Computed values

## BeCN2 in I-4m2, no. 119
r2SCAN results
remark: signs depend on the cell's orientation
Pockels coefficient (r13): 0.37 pm/V
Pockels coefficient (r51): -0.36 pm/V

## BaAu2SiSeS3 in P1, no. 1
r²SCAN and r²SCAN+rVV10 results
remark: signs depend on the cell's orientation
Pockels coefficient (r31): -6.20 pm/V
Pockels coefficient (r21): 5.48 pm/V
Pockels coefficient (r53): -1.38 pm/V
Pockels coefficient (r62): 1.17 pm/V
Pockels coefficient (r33): 0.56 pm/V
Pockels coefficient (r32): 0.44 pm/V